Calculated properties

NbTi3O8 (No. 12), neutral titanium vacancy (V_Ti) (site 2 of 2), supercell size: 36 atoms by DFT (r2SCAN) → density of states within about 0.4 eV of the Fermi level 0.265 states/eV per atom
TaNbO4 (No. 31), pressure: 10 GPa by LAK → density of states within about 0.4 eV of the Fermi level 0.384 states/eV per atom
YGa (No. 63) by DFT-PBEsol (remark: doubtful: it relaxed to a cell whose proportions differ from the given one's by over 8%) → density of states within about 0.4 eV of the Fermi level 0.825 states/eV per atom
beta-zirconium monosilicide (No. 63), lead atom occupying a silicon lattice site (Pb_Si), substitution level 1/12 by r2SCAN+SOC → density of states within about 0.4 eV of the Fermi level 0.341 states/eV per atom
Pt3Rh3Mg4In2 (No. 123), m/n superlattice, m = 1, n = 1 by DFT (r2SCAN) (remark: doubtful) → density of states within about 0.4 eV of the Fermi level 0.250 states/eV per atom
KF2 (I4/mmm) by PBEsol+D3 (remark: doubtful: the average over energy may be far from the value at the Fermi level itself, and can even change the other way) → density of states within about 0.4 eV of the Fermi level 0.902 states/eV per atom
Ta2GeSi3 (No. 129) by DFT-PBEsol → density of states within about 0.4 eV of the Fermi level 0.280 states/eV per atom, shear modulus (Hill average) 149.1 GPa, Young's modulus (Hill average) 352.8 GPa, elastic constant C11 423.3 GPa, elastic constant C12 5.50 GPa, elastic constant C13 103.5 GPa
CaPt3PdB (No. 191), strontium atom occupying a calcium lattice site (Sr_Ca) (18-fold site), 16.7% Sr doping by hybrid DFT (HSE06) → density of states within about 0.4 eV of the Fermi level 0.318 states/eV per atom
Ti6C5S (No. 12) by DFT-PBEsol → density of states within about 0.4 eV of the Fermi level 0.299 states/eV per atom
NiSbO2 (No. 20), neutral antimony vacancy (V_Sb), supercell size: 32 atoms by DFT (r2SCAN) (remark: doubtful: the average over energy may be far from the value at the Fermi level itself, and can even change the other way) → density of states within about 0.4 eV of the Fermi level 0.120 states/eV per atom, spin polarisation near the Fermi level -92.72 %
Zr2Mo3Ir (No. 194) by DFT (r2SCAN) → density of states within about 0.4 eV of the Fermi level 0.767 states/eV per atom
LaPt4Zn (No. 65), magnesium atom occupying a zinc lattice site (Mg_Zn), substitution level 1/6 by hybrid DFT (HSE06) → density of states within about 0.4 eV of the Fermi level 0.328 states/eV per atom